{"formula": "K2PrBr5", "sg": "Pnma", "xc": "r2SCAN+rVV10", "vibrational entropy S_vib at T = 50 K [J/(mol K)]": 67.2, "vibrational entropy S_vib at T = 100 K [J/(mol K)]": 164.0, "vibrational entropy S_vib at T = 200 K [J/(mol K)]": 288.8, "vibrational entropy S_vib at T = 298 K [J/(mol K)]": 365.6, "vibrational entropy S_vib at T = 600 K [J/(mol K)]": 503.2, "vibrational entropy S_vib at T = 1000 K [J/(mol K)]": 604.8}
{"formula": "C12H24INaO6", "sg": "R-3", "xc": "r2SCAN+rVV10", "vibrational entropy S_vib at T = 50 K [J/(mol K)]": 70, "vibrational entropy S_vib at T = 100 K [J/(mol K)]": 167, "vibrational entropy S_vib at T = 200 K [J/(mol K)]": 317, "vibrational entropy S_vib at T = 298 K [J/(mol K)]": 444, "vibrational entropy S_vib at T = 600 K [J/(mol K)]": 788, "vibrational entropy S_vib at T = 1000 K [J/(mol K)]": 1157}
{"formula": "zinc chromate(VI) (ZnCrO4)", "sg": "Cmcm", "xc": "r²SCAN", "vibrational entropy S_vib at T = 50 K [J/(mol K)]": 6.6, "vibrational entropy S_vib at T = 100 K [J/(mol K)]": 28.8, "vibrational entropy S_vib at T = 200 K [J/(mol K)]": 76.8, "vibrational entropy S_vib at T = 298 K [J/(mol K)]": 116.4, "vibrational entropy S_vib at T = 600 K [J/(mol K)]": 202.8, "vibrational entropy S_vib at T = 1000 K [J/(mol K)]": 274.2}
{"formula": "Ni5O6", "sg": "C2/m", "xc": "r2SCAN+U", "vibrational entropy S_vib at T = 50 K [J/(mol K)]": 6, "vibrational entropy S_vib at T = 100 K [J/(mol K)]": 33, "vibrational entropy S_vib at T = 200 K [J/(mol K)]": 114, "vibrational entropy S_vib at T = 298 K [J/(mol K)]": 190, "vibrational entropy S_vib at T = 600 K [J/(mol K)]": 356, "vibrational entropy S_vib at T = 1000 K [J/(mol K)]": 491}
{"formula": "C10H6CaN4O4", "sg": "I4_1/amd", "xc": "r2SCAN+rVV10", "vibrational entropy S_vib at T = 50 K [J/(mol K)]": 35, "vibrational entropy S_vib at T = 100 K [J/(mol K)]": 100, "vibrational entropy S_vib at T = 200 K [J/(mol K)]": 210, "vibrational entropy S_vib at T = 298 K [J/(mol K)]": 302, "vibrational entropy S_vib at T = 600 K [J/(mol K)]": 542, "vibrational entropy S_vib at T = 1000 K [J/(mol K)]": 782}
{"formula": "Zn5TeSe4", "sg": "R3m", "xc": "r²SCAN", "vibrational entropy S_vib at T = 50 K [J/(mol K)]": 52, "vibrational entropy S_vib at T = 100 K [J/(mol K)]": 142, "vibrational entropy S_vib at T = 200 K [J/(mol K)]": 281, "vibrational entropy S_vib at T = 298 K [J/(mol K)]": 374, "vibrational entropy S_vib at T = 600 K [J/(mol K)]": 544, "vibrational entropy S_vib at T = 1000 K [J/(mol K)]": 670}
{"formula": "GaMnCu2Se4", "sg": "I-4", "xc": "r²SCAN", "vibrational entropy S_vib at T = 50 K [J/(mol K)]": 40.8, "vibrational entropy S_vib at T = 100 K [J/(mol K)]": 110.4, "vibrational entropy S_vib at T = 200 K [J/(mol K)]": 220.8, "vibrational entropy S_vib at T = 298 K [J/(mol K)]": 294.4, "vibrational entropy S_vib at T = 600 K [J/(mol K)]": 429.6, "vibrational entropy S_vib at T = 1000 K [J/(mol K)]": 531.2}
{"formula": "Na2NiV2O4F6·2H2O", "sg": "P2_1/c", "xc": "r2SCAN+U", "vibrational entropy S_vib at T = 50 K [J/(mol K)]": 25, "vibrational entropy S_vib at T = 100 K [J/(mol K)]": 99, "vibrational entropy S_vib at T = 200 K [J/(mol K)]": 258, "vibrational entropy S_vib at T = 298 K [J/(mol K)]": 391, "vibrational entropy S_vib at T = 600 K [J/(mol K)]": 676, "vibrational entropy S_vib at T = 1000 K [J/(mol K)]": 911}